[r²SCAN] Sc3Ga (space group P63/mmc): unit cell volume (Z = 2) = 168.4 Å³, volume per atom = 21.06 Å³
[r²SCAN] PtS-type platinum(II) oxide: unit cell volume = 51.86 Å³, number of formula units Z = 2